First-principles data

When monoclinic Rb₂S₅ [C2, monoclinic] is calculated with r²SCAN+rVV10, the unit-cell volume (14 atoms) is 422.8 Å³.
We ran MACE-MPA-0 (machine-learned potential) on cubic NiPd₇Cu₄Sn₄ [P-43m, cubic] and found that its cell volume (Z = 1) is 247.9 Å³.
We ran PET-OMAD-S (machine-learned potential) on GaAl6BSb8 [P-42m] and found that its cell volume V (16 atoms) is 439.2 Å³.
We ran DFT-HSE06 on SnGe5 [P-4m2] and found that its unit cell volume (Z = 2) is 298.1 Å³.
We ran DFT-PBEsol on hexagonal Sc₃RuCoAl₄ [P-6, hexagonal] and found that its unit cell volume (9 atoms) is 148.9 Å³.
We ran DFT-PBEsol on orthorhombic MgZn₅Se₆ [Pmm2, orthorhombic] and found that its unit cell volume (Z = 1) is 276.0 Å³.
When orthorhombic Pb₂OF₂ [Pnma, orthorhombic] is calculated with r²SCAN+rVV10, the unit cell volume (20 atoms) is 358.0 Å³.
When trigonal TiSn₃S₈ [P3m1, trigonal] is calculated with rev-vdW-DF2, the unit-cell volume is 267.3 Å³ and the number of formula units Z is 1.
When rhombohedral CaPd₄In₂Sn [R-3m, rhombohedral] is calculated with SOGGA, the conventional cell volume (hexagonal axes, 24 atoms) is 427.5 Å³ and the volume per atom is 17.81 Å³.
When trigonal NbZrCN [P3m1, trigonal] is calculated with DFT-PBE, the unit cell volume (Z = 1) is 46.85 Å³.
We ran DFT-PBE on LaB2 [I4/mmm] and found that its cell volume (6 atoms) is 113.9 Å³ and its volume per atom is 18.98 Å³.
We ran r²SCAN+rVV10 on trigonal BiAl₂AsO₆ [P-3, trigonal] and found that its unit cell volume is 265.4 Å³, its number of formula units Z is 2 and its volume per atom is 13.27 Å³.
We ran DFT-r2SCAN on Mg7HgO8 [Cmmm] and found that its cell volume is 322.0 Å³ and its number of formula units Z is 2.
When rhombohedral K₄CdAs₂ [R-3m, rhombohedral] is calculated with HSE06+D3, the cell volume V (hexagonal axes) is 755.8 Å³, the number of formula units Z is 3 and the volume per atom is 35.99 Å³.
When tetragonal Nb₂W [I4/mmm, tetragonal] is calculated with DFT-PBEsol, the volume of the conventional unit cell is 100.7 Å³ and the number of atoms in the cell is 6.
When MnPt7 [Cmmm] is calculated with PET-OMat-S (machine-learned potential), the volume of the conventional unit cell (Z = 2) is 246.0 Å³.
We ran rMS-RPBEl on hexagonal LaNiAs [P6₃/mmc, hexagonal] and found that its volume of the unit cell (Z = 2) is 122.5 Å³ and its volume per atom is 20.41 Å³.
When tetragonal ZrTe₃ [P4/mmm, tetragonal] is calculated with MACE-MPA-0 (machine-learned potential), the cell volume V (Z = 1) is 115.6 Å³.
When Cd5S3Se2 [Immm] is calculated with DFT-r2SCAN, the cell volume is 428.3 Å³ and the number of atoms in the cell is 20.
We ran DFT-r2SCAN on orthorhombic La₂Rh [Pnnm, orthorhombic] and found that its unit-cell volume (6 atoms) is 197.6 Å³.
We ran MS2 on hexagonal V₂GeC [P6₃/mmc, hexagonal] and found that its unit cell volume (Z = 2) is 92.64 Å³.
When KO3I [P21/m] is calculated with DFT-PBEsol, the cell volume V (Z = 2) is 189.1 Å³.
When hexagonal Ni₂InSb [P-6m2, hexagonal] is calculated with r²SCAN+rVV10, the unit cell volume (4 atoms) is 67.56 Å³ and the volume per atom is 16.89 Å³.
When TiW3 [P4/mmm] is calculated with PET-MAD-S 1.6 (machine-learned potential), the unit cell volume (Z = 1) is 64.20 Å³.